DFT results

Formula  Space group  Functional  Conventional cell volume [Å³]  Number of formula units Z
Al$_2$GaIn$_2$N$_5$  No. 119  PBEsol  249.8  2
CoRuSi$_2$  No. 4  PBEsol  94.98  2